At the HSE06 level, the (110) surface of RhPtNiGa in F-43m (8.4 Å film) (remark: doubtful: the cells may be in different spin or electronic states, so their differences needn't come from the stated change) shows a magnetization M of 0.47 μ_B/atom.
At the r2SCAN+rVV10 with HSE06 band edges level, Cu(111) on Al2O3(11−20) (corundum structure) shows an n-type barrier height of 3.28 eV. As measured, Cu on Al2O3 (amorphous) has a Schottky barrier for electrons of 3.6 eV (ALD film on (100) Si, not crystallized, internal photoemission).